Computed values

With r2SCAN with HSE06 band edges, we obtain for a phosphorus vacancy defect in MgCdSi₂P₄ (I4̄) a luminescence band width at room temperature for capture of an electron by the defect with charge +1 of 0.32 eV.

With r²SCAN, we obtain for KCoCrSe₃ (P2₁/m) a me* along b of 1.2 m₀ and an effective mass of electrons at an angle of 3° to the normal of the ab plane of 23 m₀.

With r²SCAN, we obtain for Li₄Ba₃Sn₈ (C2/m) a plasma energy of 1.59 eV, a Fermi-surface rms average of vF of 4.44 ×10⁵ m/s, an interconnect figure of merit ρλ of 90.2 ×10⁻¹⁶ Ω m², an ωp,min of 1.08 eV, a highest plasma frequency ωp in any direction of 2.14 eV and a product of bulk resistivity and mean free path (ρ0λ) along the optimal axis of 54.0 ×10⁻¹⁶ Ω m².

Calculations on MnPt₂Cu (I4/mmm) with r²SCAN yield a volume scaling exponent of the magnetic moment of 0.48 and a bulk modulus of 192 GPa.

Calculations on a MgHf₂N₃(130) slab (Immm) with r²SCAN yield a γ_surf of 1.53 J/m^2.

Calculations on Pdᵢ diffusion in wurtzite BeO (P6₃mc) (q = 0) with HSE06 yield a migration energy barrier Em parallel to the (0 0 1) plane of 0.56 eV.

With MACE-MPA-0 (machine-learned potential), we obtain for YNiP₂ (I4̄m2) a C44 of 76.34 GPa, a polycrystalline Poisson's ratio ν (Hill average) of 0.251, a polycrystalline longitudinal elastic wave velocity vl of 6.349 km s⁻¹, a vt (polycrystal) of 3.661 km s⁻¹ and a Debye characteristic temperature from elastic data of 471.4 K.

With r²SCAN, we obtain for a FeNb₄S₈(0001) slab (P6₃/mmc) (top layer a half layer of Fe, then 4 S) a shift of the outer Fe atoms toward the vacuum, relative to the slab midplane of -0.35 Å.

With r2SCAN shifted to the HSE06 gap, we obtain for Ce(AsO₄)Cl (C2/m) a refractive index in the long-wavelength limit of 2.10, an ion-clamped dielectric constant of 4.39, a refractive index n (λ = 589 nm) of 2.30, a double refraction at long wavelengths of 0.250, a Δn(589 nm) of 0.396 and a direct absorption edge (α = 1 μm⁻¹) of 2.59 eV.

Calculations on CuAgZnSiTe₄ (I4̄) with HSE06 yield a maximum zone-centre vibrational frequency of the computational cell of 356.7 cm^-1 and an energy of mixing ΔE_mix (reference states: Cu₂ZnSiTe₄ and Ag₂ZnSiTe₄, both in space group I4̄2m) of 4.642 meV per atom.

Calculations on GeSeS (P2₁/c) with r2SCAN+rVV10 yield a pressure coefficient of the band gap dE_g/dP of -205 meV/GPa, a calculated band gap volume deformation potential of 3.29 eV, a calculated direct band gap deformation potential ∂Eg,dir/∂ln V of 1.51 eV and a bulk modulus of 16.1 GPa.

With r²SCAN, we obtain for Sc₃FeGa₃Sn₂ (P6̄2m) a scandium electric field gradient (Vzz) of -1.17 ×10²¹ V/m², a scandium electric field gradient (EFG) asymmetry parameter of 0.58, a Sc quadrupolar coupling constant CQ (absolute value) of 6.24 MHz, a highest Sc NQR frequency of 1.29 MHz, an iron electric field gradient (Vzz) of 1.63 ×10²¹ V/m² and an iron electric field gradient (EFG) asymmetry parameter of 0.00.